First-principles data

Q: What does r2SCAN meta-GGA give for ScC (Pnma)?
A: The calculated band gap is 0.00 eV.
When ScC (Fm-3m) is measured, the band gap is 0 eV (a metal, no gap).

Q: What does r2SCAN meta-GGA give for Zr_Hf–Sr_Hf in monoclinic HfO2 (P2_1/c) (remark: the host may rearrange around Sr_Hf(0))?
A: The binding energy (positive if they attract) (Sr_Hf(0) + Zr_Hf(0) → Sr_Hf–Zr_Hf(0)) is -0.25 eV.